Simulation summary

Within r²SCAN, β-BW (Cmcm, no. 63) is found to have an elastic modulus c44 of 220 GPa, an elastic modulus c55 of 260 GPa and an elastic modulus c66 of 247 GPa.